Simulation summary

Measurements on Ni3Si (Pm-3m) find a density of 7.91 g/cm³ (X-ray). Within r2SCAN meta-GGA, trinickel silicide (Ni3Si) [No. 59] is found to have an energy above hull of 34 meV/atom, a cohesive energy of 5.06 eV/atom, a states at Fermi level of 0.52 per eV per atom, an unenhanced Sommerfeld coefficient of 4.88 mJ/(mol K²) and a density of 8.13 g/cm³.
CaAu8Zn2 [C2/m] was studied in r2SCAN meta-GGA, where its energy above hull equals 39 meV/atom, its cohesive energy equals 3.25 eV/atom, its states at Fermi level equals 0.21 per eV per atom, its unenhanced Sommerfeld coefficient equals 5.5 mJ/(mol K²), its density equals 14.88 g/cm³ and its formation energy with spin-orbit coupling equals -0.306 eV/atom.